Computed values

- NbFe₆Ir (No. 123): WC N(E) within ~0.2 eV of E_F 0.844 states/eV per atom, spin polarisation near the Fermi level -8.05 %, maximum local spin moment 2.577 μB, orbital magnetic moment of the most magnetic element 0.079 μB